First-principles data

Bi2SO6 (space group C2/c), substitutional H impurity at the O site (site 1 of 3), H doping level: 4.17% / DFT (PBEsol) / net spin magnetisation per cell 1 μB / largest local magnetic moment (spin contribution) 0.172 μB